Calculations on I4/mcm TlInSe2(110) on Fm-3m K2S(111) with r2SCAN+rVV10 with HSE06 band edges yield a VBO (film − the substrate) of 0.73 eV.

Calculations on Fm-3m SrF2(110) on I-42d CuInS2(110) with r2SCAN+rVV10 with HSE06 band edges yield a VBO (film − the substrate) of -4.88 eV and a CBO (film − the substrate) of 3.00 eV.

With r2SCAN+rVV10 with HSE06 band edges, we obtain for the F-43m InAs(100)/Fd-3m Si(100) interface a VBO (film − the substrate) of -0.01 eV and a CBO (film − the substrate) of -0.83 eV. In the lab, the interface of Si with InAs shows a valence band offset of 0.15 eV (Si's edge is the higher, (110) face, amorphous Si on InAs(110), photoemission).

Calculations on the Pca21 HfO2(110)/P3121 Te(10-10) interface with r2SCAN+rVV10 with HSE06 band edges yield a VBO (film − the substrate) of -2.75 eV and a CBO (film − the substrate) of 2.88 eV.

Calculations on the P-3m1 SrMg2Sb2(0001)/P63mc CdS(10-10) interface with r2SCAN+rVV10 with HSE06 band edges yield a VBO (film − the substrate) of 1.39 eV and a CBO (film − the substrate) of 0.491 eV.

With r2SCAN+rVV10 with HSE06 band edges, we obtain for the R-3m LaCuO2(01-12)/R-3m RbSmSe2(11-20) interface (remark: 4f levels left out) a VBO (film − the substrate) of -0.99 eV and a CBO (film − the substrate) of 0.32 eV.

Calculations on the I4mm Pb2ZrTiO6(100) [perovskite (110)]/F-43m GaP(100) interface with r2SCAN+rVV10 with HSE06 band edges yield a VBO (film − the substrate) of -1.42 eV.

Calculations on the F-43m BeTe(110)/I-42d ZnSnAs2(110) interface, lattice match 4 with r2SCAN+rVV10 (remark: this method missed its lab check) yield a VBO (film − the substrate) of -0.46 eV and a CBO (film − the substrate) of 1.29 eV.

With r2SCAN+rVV10 with HSE06 band edges, we obtain for I4mm Pb2ZrTiO6(100) [perovskite (110)] on F-43m AlP(100) a VBO (film − the substrate) of -1.56 eV.

With r2SCAN+rVV10 with HSE06 band edges, we obtain for P-6m2 GaSe(0001) on Fm-3m BaO(100) a VBO (film − the substrate) of -0.717 eV and a CBO (film − the substrate) of -2.16 eV.

With r2SCAN+rVV10 with HSE06 band edges, we obtain for the Pm-3m CsCl(110)/Pm-3m BaSnO3(110) interface a VBO (film − the substrate) of -0.657 eV and a CBO (film − the substrate) of 3.35 eV.

Calculations on the Pnma Sb2S3(100)/Fm-3m RbI(100) interface with r2SCAN+rVV10 with HSE06 band edges yield a VBO (film − the substrate) of 0.467 eV and a CBO (film − the substrate) of -2.35 eV.

Calculations on I-42d CuGaS2(110) on F-43m ZnS(110) with r2SCAN+rVV10 with dielectric-dependent hybrid r2SCAN band edges yield a VBO (film − the substrate) of 1.25 eV.

Calculations on the Pm-3m BaZrO3(100)/I-4 InPS4(100) interface with r2SCAN+rVV10 with HSE06 band edges yield a VBO (film − the substrate) of 2.02 eV and a CBO (film − the substrate) of 3.23 eV.

Calculations on the P-4m2 Si3Ge(110) [diamond structure (100)]/I4/mmm BaO2(001) interface with r2SCAN+rVV10 with HSE06 band edges yield a VBO (film − the substrate) of 0.759 eV and a CBO (film − the substrate) of -2.27 eV.

Calculations on the P42/nmc ZrO2(100)/F-43m ZnTe(110) interface with r2SCAN+rVV10 with HSE06 band edges yield a VBO (film − the substrate) of -3.52 eV and a CBO (film − the substrate) of 0.14 eV.

Calculations on the P63/m Si3N4(11-20)/I-42d CdGeAs2(101) interface with r2SCAN+rVV10 with HSE06 band edges yield a VBO (film − the substrate) of -0.694 eV and a CBO (film − the substrate) of 4.64 eV.

Calculations on the P-3m1 HfS2(0001)/I4/mmm Ba2ZnN2(101) interface with r2SCAN+rVV10 with HSE06 band edges yield a VBO (film − the substrate) of -1.04 eV and a CBO (film − the substrate) of -0.373 eV.

Calculations on Fm-3m CaSe(100) on P4/nmm BaHfN2(001), fit 2 with r2SCAN+rVV10 with HSE06 band edges yield a VBO (film − the substrate) of -1.52 eV and a CBO (film − the substrate) of -0.819 eV.

Calculations on the C2/m Al2O3(100)/Pbca PdSe2(001) interface with r2SCAN+rVV10 with HSE06 band edges yield a VBO (film − the substrate) of -2.63 eV.

With r2SCAN+rVV10 with HSE06 band edges, we obtain for the Fm-3m LiF(100)/F-43m SiC(100) interface a VBO (film − the substrate) of -5.97 eV and a CBO (film − the substrate) of 3.65 eV.

With r2SCAN+rVV10 with HSE06 band edges, we obtain for R-3m Th3N4(01-15) on P63mc CdBr2(0001) a VBO (film − the substrate) of 3.68 eV and a CBO (film − the substrate) of 2.02 eV.

With r2SCAN+rVV10 with HSE06 band edges, we obtain for the P63/mmc SrAgP(0001)/P-3m1 Nd2O3(01-11) interface (remark: 4f levels left out) a VBO (film − the substrate) of 4.68 eV and a CBO (film − the substrate) of 0.35 eV.

Calculations on Cmcm Gd3NbO7(010) on Fm-3m RbCl(100) with r2SCAN+rVV10 with HSE06 band edges (remark: 4f levels left out) yield a VBO (film − the substrate) of 0.524 eV and a CBO (film − the substrate) of -1.51 eV.

With HSE06, we obtain for the I-42d AgGaSe2(103)/I-42d AgAlSe2(103) interface, lattice match 4 (remark: not checked against measurements) a VBO (film − the substrate) of 0.25 eV and a CBO (film − the substrate) of -0.67 eV.

With r2SCAN+rVV10 with HSE06 band edges, we obtain for P63/mmc LaSeF(0001) on P63/mmc Sc2O2S(0001), fit 2 a VBO (film − the substrate) of 1.09 eV and a CBO (film − the substrate) of 0.295 eV.

Calculations on Fm-3m NaCl(110) on P63/mmc SrAgP(10-10) with r2SCAN+rVV10 with HSE06 band edges yield a VBO (film − the substrate) of -5.62 eV and a CBO (film − the substrate) of 0.12 eV.

With r2SCAN+rVV10 with HSE06 band edges, we obtain for the I41/amd TaBO4(110)/F-43m GaN(110) interface a VBO (film − the substrate) of -1.80 eV and a CBO (film − the substrate) of 0.49 eV.

With r2SCAN+rVV10 with HSE06 band edges, we obtain for the P63/mmc MoTe2(0001)/I-42d AgAlTe2(101) interface a VBO (film − the substrate) of 0.22 eV and a CBO (film − the substrate) of -0.54 eV.

Calculations on the Fm-3m PbSe(100)/F-43m BP(110) interface with r2SCAN+rVV10 with HSE06 band edges yield a VBO (film − the substrate) of 0.33 eV.

Calculations on Fm-3m Mg2Sn(111) on I-42d CuGaS2(101), fit 2 with r2SCAN+rVV10 with HSE06 band edges yield a VBO (film − the substrate) of 1.40 eV and a CBO (film − the substrate) of -0.747 eV.

With r2SCAN+rVV10 with HSE06 band edges, we obtain for the Pnma BaSi2O5(100)/P-421m BaS3(101) interface a VBO (film − the substrate) of -2.14 eV and a CBO (film − the substrate) of 2.09 eV.